Simulation summary

intermetallic YCo₄Al (#65) by DFT-r2SCAN → cell volume (Z = 2) 174.8 Å³
PbGeP₂Se₆ (#4) by DFT-r2SCAN → cell volume (20 atoms) 536.8 Å³